[r2SCAN] orthorhombic Y₃Ir₂Ga₉ in Immm: Fermi-level density of states = 0.25 per eV per atom
[r2SCAN] α-AgSbS2 in C2/c, (31-2) surface, ending in 3 S over S, from the bulk band edges: surface electron affinity = 4.01 eV